Calculated properties

Formula; Symmetry; Theory; Kurtz–Perry effective second-harmonic generation coefficient dKP [pm/V]; Maximum second-order NLO coefficient d for co-polarized fundamental and SH waves [pm/V]; Miller coefficient [pm/V]
IrNb₃(PO₄)₆; #146; r2SCAN; 19.5; 27.5; 0.832
BeZnSi₂P₄; #82; r2SCAN; 29.7; 40.5; 0.055
Ca₄TbO(BO₃)₃; #8; r2SCAN; 1.48; 2.20; 0.176
KZnAs; #187; r2SCAN; 74.2; 108; 0.195